Calculated properties

SrBi2O4 (R-3m) by r2SCAN and r2SCAN+rVV10 -> static dielectric constant 10
InAg$_{3}$F$_{8}$ (P1, triclinic) by PBEsol+U -> static dielectric constant 6